monoclinic cobalt metaborate in C2/c by r2SCAN+U => √⟨u_a²⟩ of Co at 298 K 0.067 Å, rms displacement of Co along the b axis at 298 K 0.070 Å, square root of the c-axis mean-square displacement (MSD) of Co at 298 K 0.061 Å, √⟨u_a²⟩ of B at 298 K 0.063 Å, rms displacement of B along the b axis at 298 K 0.061 Å, square root of the c-axis mean-square displacement (MSD) of B at 298 K 0.057 Å
LiSrBi in Pnma by r2SCAN+rVV10 => √⟨u_a²⟩ of Bi at 298 K 0.103 Å, rms displacement of Bi along the b axis at 298 K 0.094 Å, square root of the c-axis mean-square displacement (MSD) of Bi at 298 K 0.104 Å
Li2Sn(OH)6·2H2O in P21/c by r2SCAN+rVV10 => √⟨u_a²⟩ of Li at 298 K 0.116 Å, rms displacement of Li along the b axis at 298 K 0.128 Å, square root of the c-axis mean-square displacement (MSD) of Li at 298 K 0.116 Å, √⟨u_a²⟩ of Sn at 298 K 0.081 Å, rms displacement of Sn along the b axis at 298 K 0.092 Å, square root of the c-axis mean-square displacement (MSD) of Sn at 298 K 0.087 Å
tetragonal BaO3Pd2 in I41/amd by r²SCAN => square root of the c-axis mean-square displacement (MSD) of Ba at 298 K 0.086 Å, √⟨u_⊥c²⟩ of Ba at 298 K 0.119 Å, square root of the c-axis mean-square displacement (MSD) of Pd at 298 K 0.068 Å, √⟨u_⊥c²⟩ of Pd at 298 K 0.079 Å, square root of the c-axis mean-square displacement (MSD) of O at 298 K 0.077 Å, √⟨u_⊥c²⟩ of O at 298 K 0.118 Å
orthorhombic erbium sesquisulfide in Pnma by r²SCAN => √⟨u_a²⟩ of Er at 298 K 0.076 Å, rms displacement of Er along the b axis at 298 K 0.071 Å, square root of the c-axis mean-square displacement (MSD) of Er at 298 K 0.086 Å, √⟨u_a²⟩ of S at 298 K 0.078 Å, rms displacement of S along the b axis at 298 K 0.079 Å, square root of the c-axis mean-square displacement (MSD) of S at 298 K 0.083 Å
tetragonal Cu2LiS4Sb in I-42m by r²SCAN => square root of the c-axis mean-square displacement (MSD) of S at 298 K 0.109 Å, √⟨u_⊥c²⟩ of S at 298 K 0.108 Å
Ba2LaRuO6 in R-3 by r²SCAN => square root of the c-axis mean-square displacement (MSD) of Ba at 298 K 0.101 Å, √⟨u_⊥c²⟩ of Ba at 298 K 0.098 Å, square root of the c-axis mean-square displacement (MSD) of La at 298 K 0.070 Å, √⟨u_⊥c²⟩ of La at 298 K 0.069 Å, square root of the c-axis mean-square displacement (MSD) of Ru at 298 K 0.058 Å, √⟨u_⊥c²⟩ of Ru at 298 K 0.058 Å
Rb2CaP2O6 in R-3m by r²SCAN => square root of the c-axis mean-square displacement (MSD) of O at 298 K 0.124 Å, √⟨u_⊥c²⟩ of O at 298 K 0.108 Å
BaNb2O6 in C2221 by r²SCAN => √⟨u_a²⟩ of Ba at 298 K 0.081 Å, rms displacement of Ba along the b axis at 298 K 0.104 Å, square root of the c-axis mean-square displacement (MSD) of Ba at 298 K 0.107 Å, √⟨u_a²⟩ of Nb at 298 K 0.065 Å, rms displacement of Nb along the b axis at 298 K 0.067 Å, square root of the c-axis mean-square displacement (MSD) of Nb at 298 K 0.073 Å
monoclinic F2O2Sr2 in C2/m by r²SCAN => √⟨u_a²⟩ of Sr at 298 K 0.085 Å, rms displacement of Sr along the b axis at 298 K 0.083 Å, square root of the c-axis mean-square displacement (MSD) of Sr at 298 K 0.081 Å, √⟨u_a²⟩ of O at 298 K 0.099 Å, rms displacement of O along the b axis at 298 K 0.092 Å, square root of the c-axis mean-square displacement (MSD) of O at 298 K 0.110 Å
triclinic B2CaO6V in P-1 by r2SCAN+U => √⟨u_a²⟩ of Ca at 298 K 0.087 Å, rms displacement of Ca along the b axis at 298 K 0.090 Å, square root of the c-axis mean-square displacement (MSD) of Ca at 298 K 0.085 Å, √⟨u_a²⟩ of V at 298 K 0.061 Å, rms displacement of V along the b axis at 298 K 0.061 Å, square root of the c-axis mean-square displacement (MSD) of V at 298 K 0.073 Å
rhombohedral Li2O6TeZr in R3 by r²SCAN => square root of the c-axis mean-square displacement (MSD) of O at 298 K 0.081 Å, √⟨u_⊥c²⟩ of O at 298 K 0.075 Å
hexagonal elpasolite AlCs2F6Na in R-3m by r²SCAN => square root of the c-axis mean-square displacement (MSD) of Cs at 298 K 0.127 Å, √⟨u_⊥c²⟩ of Cs at 298 K 0.116 Å, square root of the c-axis mean-square displacement (MSD) of Na at 298 K 0.107 Å, √⟨u_⊥c²⟩ of Na at 298 K 0.118 Å, square root of the c-axis mean-square displacement (MSD) of Al at 298 K 0.091 Å, √⟨u_⊥c²⟩ of Al at 298 K 0.093 Å
tetragonal AgCu7 in I4/mmm by r²SCAN => square root of the c-axis mean-square displacement (MSD) of Cu at 298 K 0.086 Å, √⟨u_⊥c²⟩ of Cu at 298 K 0.085 Å, square root of the c-axis mean-square displacement (MSD) of Ag at 298 K 0.080 Å, √⟨u_⊥c²⟩ of Ag at 298 K 0.079 Å
orthorhombic MoO6PTl in Fddd by r²SCAN => √⟨u_a²⟩ of Tl at 298 K 0.171 Å, rms displacement of Tl along the b axis at 298 K 0.177 Å, square root of the c-axis mean-square displacement (MSD) of Tl at 298 K 0.176 Å, √⟨u_a²⟩ of Mo at 298 K 0.096 Å, rms displacement of Mo along the b axis at 298 K 0.085 Å, square root of the c-axis mean-square displacement (MSD) of Mo at 298 K 0.090 Å
rhombohedral Cr3GaMn2S8 in R-3m by r²SCAN => square root of the c-axis mean-square displacement (MSD) of Mn at 298 K 0.090 Å, √⟨u_⊥c²⟩ of Mn at 298 K 0.089 Å, square root of the c-axis mean-square displacement (MSD) of Ga at 298 K 0.082 Å, √⟨u_⊥c²⟩ of Ga at 298 K 0.098 Å, square root of the c-axis mean-square displacement (MSD) of Cr at 298 K 0.077 Å, √⟨u_⊥c²⟩ of Cr at 298 K 0.076 Å